DFT results

| Crystal | Space group | Case | experiment | Functional | Remark | Result |
|---|---|---|---|---|---|---|
| Ba2Al2Si3 | C2/m, No. 12 | - | - | r²SCAN | - | average interband ε₂ between 800 and 2500 nm 10 |
| Sc4Co2In5 | P2/m, No. 10 | - | - | r²SCAN | - | net magnetization 0.051 T; DOS spin polarization at EF 3 % |
| Ta6RuRh | I4/mmm, No. 139 | - | - | r²SCAN | - | spectral width of the indefinite-permittivity range 0.00 eV; average interband ε₂ between 800 and 2500 nm 57 |
| YNb2O6 | C2/m, No. 12 | - | - | r²SCAN | metallic, and in good metals electrons carry most of the heat | K/μ 2.34; vl 6.48 km/s; transverse elastic wave velocity vt 3.38 km/s; mean acoustic wave velocity 3.78 km/s; Debye temperature θD 472 K; amorphous limit of the lattice thermal conductivity 1.3 W m⁻¹ K⁻¹ |
| Zr2Zn3Ga | Fmmm, No. 69 | - | - | r²SCAN | - | B0 118 GPa |
| Na2PbUS4 | P2/m, No. 10 | - | - | r2SCAN shifted to the HSE06 gap | - | refractive index at 589 nm nearly normal to the bc plane 2.29; index of refraction at 589 nm for light polarized 7° from the c-axis 2.53; index of refraction along b at a wavelength of 589 nm 2.58 |
| amorphous C52Si25H23 at 2.574 g/cm³ | - | - | - | r2SCAN+rVV10 | a learned potential made the glass; this method failed its lab check; its conductivities tend to be low | AF thermal conductivity at 100 K 0.430 W m⁻¹ K⁻¹; AF thermal conductivity at 150 K 0.679 W m⁻¹ K⁻¹; AF thermal conductivity at 200 K 0.861 W m⁻¹ K⁻¹; AF thermal conductivity at 250 K 0.991 W m⁻¹ K⁻¹; AF thermal conductivity at 400 K 1.20 W m⁻¹ K⁻¹; AF thermal conductivity at 500 K 1.27 W m⁻¹ K⁻¹ |
| CuIrS2 | P21/m | - | - | r²SCAN | - | K/μ 3.22; vl 4.56 km/s; transverse elastic wave velocity vt 2.14 km/s; mean acoustic wave velocity 2.41 km/s; Debye temperature θD 272 K; amorphous limit of the lattice thermal conductivity 0.71 W m⁻¹ K⁻¹ |
| RbSrFe2Br8 | P1, No. 1 | - | - | r2SCAN+U+rVV10 | - | hull distance 54 meV/atom; theoretical density 3.80 g/cm^3 |
| ordered Hg0.5Cd0.5O | R-3m, No. 166 | Hg_Cd center, in equilibrium with the phases into which the crystal would decompose | - | r2SCAN with HSE06 band edges | - | defect formation energy of the +1 charge state for EF at the valence band edge 0.31 eV; defect formation energy of the 0 charge state for EF at the valence band edge 0.64 eV |
| PdHgF6 | R-3, No. 148 | - | - | RPA@r2SCAN | - | heat of formation -1.33 eV atom⁻¹ |
| Ta2Al3 | Cmcm, No. 63 | - | - | GGA-PBEsol | - | DOS near EF (about ±0.2 eV) 0.586 states/eV per atom |
| YBiO4(001) surface | P2/c, No. 13 | top layer O, then O and YBi, from the bulk band edges | - | r²SCAN | - | surface electron affinity (EA) 5.92 eV |
| CaBi2Te4 | R-3m, No. 166 | p-type conduction | - | HSE06 + spin-orbit coupling | - | thermopower S with 1e+18 carriers/cm³ at 900 K -63 uV/K; thermopower S with 1e+19 carriers/cm³ at 900 K 39 uV/K; thermopower S with 1e+20 carriers/cm³ at 900 K 161 uV/K; thermopower S with 1e+21 carriers/cm³ at 900 K 69 uV/K |
| SrCa8Cu7F32 | Pmmm, No. 47 | - | - | r2SCAN+U | - | B0 81 GPa |
| Gd2Y2O4TeF2 | P21/c, No. 14 | - | - | r²SCAN | - | largest atomic magnetic moment 6.84 μB; net magnetization 0.00 T; ferromagnetic stabilization energy relative to the lowest competing magnetic order -3 meV per magnetic atom |
| CrRh2Te4(20-1) surface | C2/m, No. 12 | slab: large | - | r²SCAN | - | H adsorption energy (r2SCAN) -0.13 eV |
| melt-quenched amorphous TeO2 | - | Cl_O center, mean over sites | - | r²SCAN | the same calculation in HSE06 failed its lab check; a learned potential made the glass | donor level (0/+) above Ev 2.21 eV; acceptor level (-/0) above Ev 1.63 eV; transition level (-/+) above Ev 1.92 eV |
| C18H10Cl2O2S2 | P-1, No. 2 | - | - | r2SCAN+D4 | doubtful | CBM effective mass 5.64 m₀ |
| K3Ge2Nb3O13 | P-62m, No. 189 | - | density = 4.19 g/cm³ (hexagonal, powder) | r²SCAN | - | theoretical density 4.30 g/cm^3 |
| AgMgGaTe3 | Cc, No. 9 | - | - | HSE | - | calculated Eg^dir 1.56 eV; calculated band gap with SOC 1.39 eV; theoretical density 5.07 g/cm^3; E_compound − E_competing phases 20 meV/atom |
| Ca2MgGe2 | P4/mbm | - | - | r²SCAN | - | lightness in the CIE L*a*b* color space 67; a* (CIELAB colour) 0.00; CIELAB yellow-blue coordinate b* -8; colour coordinate C* (CIELAB) 8 |
| YIr2Si4 | Pnma, No. 62 | - | - | r²SCAN | - | interband part of Im ε(ω) at a photon energy of 0.5 eV 36; interband part of Im ε(ω) at a photon energy of 0.75 eV 24; interband part of Im ε(ω) at a photon energy of 1 eV 17; interband part of Im ε(ω) at a photon energy of 1.25 eV 15; interband part of Im ε(ω) at a photon energy of 1.5 eV 12; interband part of Im ε(ω) at a photon energy of 2 eV 13 |
| ScTe | P4/nmm, No. 129 | - | - | HSE | doubtful: it includes the strain energy of another functional's geometry | heat of formation -1.27 eV atom⁻¹ |